Simulation summary

## spinel CdCr2S4 in Fd-3m
revPBE results
unit cell volume: 1124 Å³
number of atoms in the cell: 56
volume per atom: 20.07 Å³

## tetragonal Ca2ScCu4Ge3 in P-4m2
r²SCAN results
unit-cell volume: 179.9 Å³
number of atoms in the cell: 10
volume per atom: 17.99 Å³

## cubic La3AsO in Pm-3m
r2SCAN+rVV10 results
volume of the unit cell: 118.5 Å³
number of atoms in the cell: 5

## CsMoAsO6 in Ima2
r²SCAN results
volume of the unit cell: 493.9 Å³
number of formula units Z: 4
volume per atom: 13.72 Å³